Calculated properties

With r2SCAN+rVV10, we obtain for K2BiScSe4 (space group P2/m, No. 10) a unit cell volume (Z = 1) of 223.2 Å³.
Calculations on Bi3TeS2 (space group P-3m1, No. 164) with r2SCAN+rVV10 yield a volume of the conventional unit cell of 360.6 Å³, a number of atoms in the cell of 12 and a volume per atom of 30.05 Å³.
Calculations on LiAgAsCl (space group Pmmn, No. 59) with GGA-PBEsol yield a cell volume V of 157.4 Å³ and a number of formula units Z of 2.
With r2SCAN+SOC, we obtain for ZrPo (space group P63/mmc, No. 194) a unit-cell volume of 104.5 Å³, a number of atoms in the cell of 4 and a volume per atom of 26.11 Å³.
Calculations on thallium lead iodide (TlPbI3) (space group Cmcm, No. 63) with B3LYP yield a volume of the conventional unit cell (Z = 4) of 935.4 Å³.
With r²SCAN, we obtain for Ba8NiAgAu2 (space group P2/m, No. 10) a volume of the unit cell (12 atoms) of 575.8 Å³ and a volume per atom of 47.98 Å³.
Calculations on Sn4PbCdSe6 (space group C2/m) with MACE-MPA-0 (machine-learned potential) yield a volume of the conventional unit cell of 658.0 Å³ and a number of atoms in the cell of 24.
With optB88-vdW, we obtain for LiPd2In (space group Fm-3m, No. 225) a unit cell volume (Z = 4) of 259.7 Å³.
Calculations on InAlSiS4 (space group I222, No. 23) with r²SCAN yield a unit cell volume (Z = 2) of 360.9 Å³.
Calculations on fcc lithium with GGA-PBEsol yield a conventional cell volume of 80.13 Å³ and a number of atoms in the cell of 4.
Calculations on LaBiAl2O6 (space group Imm2, No. 44) with GGA-PBEsol yield a unit cell volume of 216.0 Å³ and a number of formula units Z of 2.
Calculations on Y4GaS3 (space group I4/mmm) with r²SCAN yield a unit-cell volume (Z = 2) of 357.6 Å³.
Calculations on MgSbS2Br (space group C2/m, No. 12) with r²SCAN yield a volume of the conventional unit cell (20 atoms) of 476.8 Å³.
Calculations on zirconium monogermanide (ZrGe) (space group Fm-3m, No. 225) with r²SCAN yield a volume of the conventional unit cell of 163.8 Å³ and a number of formula units Z of 4.
Calculations on zirconium trialuminide (Al3Zr) (space group P4/mmm, No. 123) with PET-OMat-S (machine-learned potential) yield a conventional cell volume (Z = 1) of 72.38 Å³.
With r²SCAN, we obtain for Pa2BeSi3 (space group Pmm2) a cell volume (6 atoms) of 106.8 Å³.
Calculations on Cd2GeSe4 (space group I-42m) with HSE yield a volume of the conventional unit cell of 406.3 Å³ and a number of formula units Z of 2.
With GGA-PBEsol, we obtain for Mn2C (space group I4/mcm, No. 140) a unit-cell volume of 99.45 Å³ and a number of formula units Z of 4.
Calculations on IrRh7 (space group Fm-3m, No. 225) with GGA-PBEsol yield a volume of the unit cell of 434.1 Å³, a number of atoms in the cell of 32 and a volume per atom of 13.56 Å³.
Calculations on Sc4HfN4 (space group I4/m, No. 87) with GGA-PBEsol yield a unit-cell volume (Z = 2) of 226.1 Å³ and a volume per atom of 12.56 Å³.
With MACE-MPA-0 (machine-learned potential), we obtain for SmSbTe (space group P4/nmm) a cell volume of 177.2 Å³, a number of formula units Z of 2 and a volume per atom of 29.54 Å³.
With GGA-PBE, we obtain for InGa2Al2As5 (space group Cm, No. 8) a volume of the conventional unit cell of 494.5 Å³, a number of formula units Z of 2 and a volume per atom of 24.73 Å³.
With r²SCAN, we obtain for Ca3BN3 (space group P63/m, No. 176) a unit-cell volume of 197.1 Å³ and a number of atoms in the cell of 14.
With EAM (force field), we obtain for CoPt5Cu6 (space group P-62m) a unit-cell volume of 150.4 Å³, a number of atoms in the cell of 12 and a volume per atom of 12.53 Å³.